Calculations on BaPdPtAl5 (space group Imm2, no. 44) with DFT-r2SCAN yield a width of hyperbolic range of 0.00 eV and a mean interband ε2 from 800 to 2500 nm of 32.
Calculations on Ho2Au2Sn (space group P4_2/mnm, no. 136) with DFT-r2SCAN yield a field gradient Vzz (Sn) of 4.18 ×10²¹ V/m² and a field gradient's asymmetry (Sn) of 0.00.
Calculations on CsRb2SbCl6 (space group R3, no. 146) with DFT-HSE06 yield a calculated least direct gap of 4.54 eV, a calculated band gap with spin-orbit coupling of 4.23 eV and a calculated least direct gap with spin-orbit coupling of 4.23 eV.
With DFT-r2SCAN, we obtain for NdTa3O9 (space group P21/m) (remark: has imaginary modes; without LO-TO splitting) a highest zone-center phonon frequency of 961 cm-1.
Calculations on BaAg4Ge2 (space group Cmmm, no. 65) with DFT-r2SCAN yield an absorption of a small sphere in water (400 to 700 nm) of 22 μm²/μm³ and an absorption of a small sphere in water (700 to 1350 nm) of 8.2 μm²/μm³.
Calculations on trigonal GaPO4 (0001) with a cubic Ar (111) overlayer with r2SCAN+rVV10 with HSE06 band edges yield a valence offset (film less substrate) of -1.79 eV and a conduction offset (film less substrate) of 1.91 eV.
Calculations on Ba2GeS3F2 (space group Pnma, no. 62) with DFT-r2SCAN yield an electrons per atom (filled shells, Ba 5p) of 6.0, a band centre from the valence band top (filled shells, Ba 5p) of -11.04 eV, an electrons per atom (filled shells, Ge 4s) of 1.2, a band centre from the valence band top (filled shells, Ge 4s) of -9.46 eV, an electrons per atom (filled shells, Ge 4p) of 1.9 and a band centre from the valence band top (filled shells, Ge 4p) of -4.75 eV.
With r2SCAN+rVV10, we obtain for orthorhombic Cr3C2 (001) deposited on orthorhombic ScAlO3 (001) a shortest distance across of 1.94 Å and an interface dipole of 1.20 eV.
Calculations on Sr5Pt4 (space group Pnma) with DFT-r2SCAN yield a states at the Fermi level of 0.24 per eV per atom.
With r2SCAN+rVV10, we obtain for hexagonal Sr (10-11) deposited on C54 RuAl2 (001) (remark: this method failed a lab check: work of separation) a work of separation of 1.93 J/m².
Calculations on SrSc2ZrO6 (space group P4/mmm, no. 123) with DFT-HSE06 yield a calculated smallest direct gap of 2.742 eV.
With DFT-r2SCAN, we obtain for HfTi2Pd4As4 (space group Pm, no. 6) a field gradient Vzz (Hf) of -8.43 ×10²¹ V/m², a field gradient's asymmetry (Hf) of 0.27, a quadrupole coupling size (Hf) of 687 MHz and a highest NQR line (Hf) of 146 MHz.
With r2SCAN+rVV10, we obtain for Cs2MnVSe4 (space group Fddd) an energy above hull of 21 meV/atom, a cohesive energy of 3.81 eV/atom and a density of 4.32 g/cm³.
Calculations on Zn3TeS2 (space group Cc, no. 9) with r2SCANh yield a net magnetic moment of 0.0 μB/atom.
With r2SCAN with HSE06 band edges, we obtain for N on O's site in HfZrO4 (space group Cmmm) (site 4g at 0.3 0 0) a transition level above valence band (0/-1) of 1.79 eV and a transition level below conduction band (0/-1) of 3.51 eV.
With DFT-HSE06, we obtain for CeSiBO5 (space group P31) a sizes of the largest moments within atomic spheres (Ce) of 0.95 μB.